## monoclinic Ba(N$_3$)Cl (P2$_1$/m), (011) face, top layer 3 N, then Cl, from the bulk band edges
r2SCAN results
surface electron affinity: 2.22 eV

## trigonal ordered ZnSe$_{0.5}$S$_{0.5}$ (P3m1), (01-12) face, top layer half a layer of Zn, then Se, from the bulk band edges
r2SCAN results
surface electron affinity: 3.98 eV

## monoclinic BaSc$_2$Si$_3$O$_{10}$ (P2$_1$/m), (001) face, top layer 2 O (out of BaO$_2$), then Ba (out of BaO$_2$) and Si$_2$O$_2$, from the bulk band edges
HSE06 results
surface electron affinity: 0.79 eV

## molysite (iron(III) chloride), (10-17) face, top layer Cl, then Fe, from the bulk band edges
HSE06 results
surface electron affinity: 5.96 eV